{"compound": "AgBaF4", "space_group": "C2/c", "method": "DFT (r2SCAN)", "effective electron mass at 22° to the [10−1] direction [m_0]": 12, "conduction-band effective mass along b [m_0]": 31, "effective electron mass at 2° to the [101] direction [m_0]": 31}
{"compound": "orthorhombic perovskite YScO3 (001)/tetragonal BaTiO3 (110)", "method": "r²SCAN+rVV10", "work of separation per unit area [J m⁻²]": 2.82, "shortest nearest-neighbor distance across the interface [Å]": 1.97, "interfacial dipole shift [eV]": 0.272}